a-Sb-Se-Ge-S (29 at.% Se, 16 at.% Ge and 7 at.% S, balance Sb) by r²SCAN+rVV10 (remark: a learned potential made the glass) => density (d) 5.236 g cm⁻³, modulus of elasticity 23.875 GPa, mean coordination number ⟨r⟩ 2.870, mean bond length ⟨d⟩ 2.662 Å, energy of formation ΔEf -0.047 eV per atom
PbS (P4/mnc) by r²SCAN+rVV10 => theoretical density 7.54 g cm⁻³, signed distance to the hull of all other phases (positive above) 70 meV atom⁻¹, cohesive energy per atom 3.69 eV per atom [expt.: PbS (Fm-3m): cohesive energy = 574.2 kJ/mol (298 K); PbS (galena, Fm-3m): density = 7.58 g/cm³]
Ni5W3B2 metallic glass by r²SCAN (remark: a learned potential made the glass) => mass per unit volume 12.8 g cm⁻³
Hf3MoAs6 (Pmc21) by r²SCAN+rVV10 => theoretical density 9.77 g cm⁻³, signed distance to the hull of all other phases (positive above) 63 meV atom⁻¹, cohesive energy per atom 5.21 eV per atom, electronic DOS g(EF) 0.25 per eV per atom
La4Zn3Sb8 (I-42m) by r²SCAN+rVV10 => theoretical density 7.00 g cm⁻³, signed distance to the hull of all other phases (positive above) -3 meV atom⁻¹, cohesive energy per atom 3.84 eV per atom, electronic DOS g(EF) 0.21 per eV per atom
Ru3Si (P4/mmm) by r²SCAN => theoretical density 10.59 g cm⁻³, signed distance to the hull of all other phases (positive above) 76 meV atom⁻¹, cohesive energy per atom 6.14 eV per atom, electronic DOS g(EF) 0.61 per eV per atom
a-Se-Sb-Si (15 at.% Sb and 14 at.% Si, balance Se) by r²SCAN+rVV10 (remark: a learned potential made the glass) => mass per unit volume 4.25 g cm⁻³
Lu2InBiO6 (R3) by r²SCAN => theoretical density 9.066 g cm⁻³, mean nearest-neighbor separation 2.186 Å, unit-cell edge length a 5.707 Å, In-site bond length averaged over the 3 nearest neighbours 2.171 Å
HoNbO3 (Pca21) by r²SCAN+U => theoretical density 8.07 g cm⁻³, signed distance to the hull of all other phases (positive above) -46 meV atom⁻¹
Zr2V2Ru (I4/mmm) by r²SCAN => theoretical density 7.42 g cm⁻³
Zr3Ta2N4 (P63/mmc) by GGA-PBEsol => theoretical density 10.42 g cm⁻³, signed distance to the hull of all other phases (positive above) 49 meV atom⁻¹, electronic DOS g(EF) 0.27 per eV per atom
LiSn2O3(OH)3 (Pmn21) by r²SCAN+rVV10 => theoretical density 5.28 g cm⁻³, signed distance to the hull of all other phases (positive above) 10 meV atom⁻¹, cohesive energy per atom 4.36 eV per atom
a-Si15.8La14.6Sc10.1O41.7N17.9 by a learned potential => mass per unit volume 4.560 g cm⁻³, number of atoms per unit volume 71.595 atoms/nm³, ⟨CN_cation⟩ 5.559
a-Se-Ge-S (32 at.% Ge and 24 at.% S, balance Se) by r²SCAN+rVV10 (remark: a learned potential made the glass) => mass per unit volume 3.69 g cm⁻³
TeSO4 (Ima2) by r²SCAN => theoretical density 4.11 g cm⁻³
amorphous aluminum phosphorus silicon oxide (Al0.54P0.24Si0.22O1.85) by r²SCAN+rVV10 (remark: a learned potential made the glass) => density (d) 2.536 g cm⁻³, modulus of elasticity 82.832 GPa, ⟨CN_cation⟩ 4.146, mean bond length ⟨d⟩ 1.687 Å, energy of formation ΔEf -2.928 eV per atom